First-principles data

In3PSb2 (No. 139) by DFT (r2SCAN) => volume of the unit cell (Z = 2) 310.9 Å³